Computed values

Task: estimate the r2SCAN meta-GGA result for filled skutterudite ThOs₄As₁₂ (at 300 K).
Answer: median phonon group velocity (heat-carrying modes) 2.4 km/s

Task: estimate the r²SCAN+rVV10 result for Rb₂Ag₂USe₄ [C2/m].
Answer: energy above the convex hull 0.0 meV atom⁻¹, atomization energy per atom 3.91 eV atom⁻¹ and density ρ 6.24 g/cm^3

Q: What does r2SCAN meta-GGA give for Ag₅Zn₂Sn [I4/mmm]?
A: The wavelength of the dip in R(λ) is 450 nm and the reflectivity at the dip is 66 %.

Q: What does r2SCAN meta-GGA give for HfVW2 [F-43m] (remark: doubtful: two programs disagree under PBEsol)?
A: The electron-phonon coupling parameter is 0.649.

Task: estimate the r²SCAN+rVV10 result for Sn₂Se₃ (tin sesquiselenide) [P3̄m1].
Answer: reflectivity (450 nm) 38 %, reflectivity (550 nm) 38 %, reflectivity (633 nm) 31 % and reflectivity (650 nm) 30 %

Q: What does r²SCAN+rVV10 give for a LaN(100) [Fm3̄m]/SnO(001) [P4/nmm] stack?
A: The W_sep is 0.49 J m⁻², the minimum interfacial distance is 3.58 Å and the dipole-induced potential shift at the interface is -0.84 eV.

Q: What does r²SCAN+rVV10 give for GeSi₂As₃ [C2/m]?
A: The ratio of bulk to shear moduli (K/G) is 1.41, the longitudinal elastic wave velocity (vl) is 3.89 km/s, the transverse sound velocity is 2.35 km/s, the vm is 2.60 km/s, the Debye temp. is 271 K and the minimum lattice thermal conductivity κ_min is 0.59 W/(m K).

Task: estimate the r2SCAN meta-GGA result for RbAgSO₄ [P31c].
Answer: rubidium 4p occupation number per atom 6.0, VBM-referenced center of mass of the occupied Rb 4p partial DOS -9.08 eV, silver 4d occupation number per atom 9.9, VBM-referenced center of mass of the occupied Ag 4d partial DOS -1.20 eV, sulfur 3p occupation number per atom 1.2 and VBM-referenced center of mass of the occupied S 3p partial DOS -6.65 eV

Task: estimate the r2SCAN meta-GGA result for Fe₂Pd₈Au [C2/m].
Answer: N(EF) including spin-orbit coupling 0.61 per eV per atom

Task: estimate the r2SCAN meta-GGA result for the (102) face of chalcopyrite silver aluminum sulfide [I4̄2d] (S-terminated, with Ag₂Al₂S₂ beneath, from the bulk band edges).
Answer: E_vac − E_CBM 3.91 eV

Q: What does r²SCAN + spin-orbit coupling give for electron transport in cubic scandium fluoride?
A: The thermopower at 300 K for a doping level of 1e+18 cm⁻³ is -747 uV/K, the thermopower at 300 K for a doping level of 1e+19 cm⁻³ is -549 uV/K, the thermopower at 300 K for a doping level of 1e+20 cm⁻³ is -352 uV/K and the thermopower at 300 K for a doping level of 1e+21 cm⁻³ is -162 uV/K.

Task: estimate the DFT (PBEsol) result for low-temperature Ru₂Ge₃ (temperature: 300).
Answer: c-axis lattice thermal conductivity at 300 K (BTE, PBEsol) 2.81 W/(m K)

Task: estimate the r²SCAN+rVV10 result for P41212 TeO2(110) on F-43m GaP(111)B.
Answer: W_sep 1.21 J m⁻², minimum interfacial distance 1.83 Å and dipole-induced potential shift at the interface -0.74 eV

Task: estimate the PET-MAD-S 1.6 (machine-learned potential) result for Pb₂CdSnSe₄ [P3m1] (remark: without LO-TO splitting).
Answer: top zone-centre optical mode 191 cm^-1

Task: estimate the r2SCAN meta-GGA result for GeSiON₂ [Cm] (remark: signs depend on the cell's orientation).
Answer: 62 component of the linear electro-optic tensor r -0.40 pm/V, 21 component of the linear electro-optic tensor r -0.29 pm/V, 53 component of the linear electro-optic tensor r 0.29 pm/V and 31 component of the linear electro-optic tensor r 0.02 pm/V

Q: What does r²SCAN+rVV10 give for C₅H₁₁O₆P [P1̄]?
A: The minimum H–O interatomic distance is 1.02 Å, the minimum C–H interatomic distance is 1.09 Å, the minimum C–O interatomic distance is 1.40 Å and the minimum P–O interatomic distance is 1.48 Å.

Q: What does HSE06 hybrid DFT give for Sc₂In₂P₃F₃ [C2]?
A: The volume is 20.5 Å³ per atom.

Task: estimate the r2SCAN meta-GGA result for YNi6Pd6 [Immm].
Answer: volume 13.8 Å³ per atom

Q: What does r²SCAN+U give for the (20-21) surface of NiAs-type MnO [P63/mmc]?
A: The surface energy is 1.13 J m⁻².

Task: estimate the r²SCAN+rVV10 result for ordered RaI₁.₅Br₀.₅ [C2/m].
Answer: principal EFG component Vzz at the Br site -0.78 ×10²¹ V/m², asymmetry parameter η of the Br EFG tensor 0.25, Br quadrupolar coupling constant CQ (absolute value) 5.82 MHz and highest nuclear quadrupole resonance frequency of bromine 2.94 MHz

Task: estimate the r²SCAN and r²SCAN+rVV10 result for BiTeI (bismuth telluroiodide) [P3m1].
Answer: ordinary refractive index 3.471 and index of refraction for c-polarized light 2.709

Q: What does r2SCAN meta-GGA give for CaNi₄As₃ [P4/mmm]?
A: The free-carrier plasma frequency is 4.5 eV, the square root of the mean-square Fermi velocity is 0.41 ×10⁶ m/s, the ω_log is 12 meV, the Allen–Dynes root-mean-square phonon frequency ω2 is 16 meV, the λ⟨ω²⟩ is 140 meV² and the energy below which phonons contribute 50% of the EPC constant λ is 11 meV.

Task: estimate the r2SCAN meta-GGA result for V3Fe5 [Cmmm].
Answer: real part of the dielectric function at 633 nm 6.4 and Im(ε) at 633 nm 21

Q: What does r²SCAN+U and HSE06 give for ZnNiFe₄O₈ [R3m]?
A: The strongest infrared line wavenumber is 338 cm^-1, the IR intensity of the most intense mode is 2676 km/mol, the total IR intensity is 10812 km/mol and the maximum polar-mode LO frequency ωLO is 684 cm^-1.